DFT results

According to r2SCAN+rVV10, ZrBrCl (space group P-3m1) has a computed least direct gap of 1.26 eV.

According to r2SCAN, Hf<sub>6</sub>Re (space group P6<sub>3</sub>/mmc) has a magnetic moment of 0.00 μB per atom.

According to PBEsol+DMFT at 600 K, RbCoCl<sub>3</sub> (rubidium cobalt trichloride) (space group P4/mmm) (double counting: following, kelvin: 600) has a magnetic ions' share of the states at the poorer edge of the gap by DMFT, taken as 0 if there is no gap or a wide band sets it of 81 %.

At the r2SCAN+rVV10 level, KBr<sub>2</sub>F (space group P4/mmm) shows a magnetic moment of 0.00 μB per atom.